HSE06+D3 gives Ag2BeSiTe4 in I-42m a unit cell volume of 426.6 Å³, a number of atoms in the cell of 16 and a volume per atom of 26.66 Å³.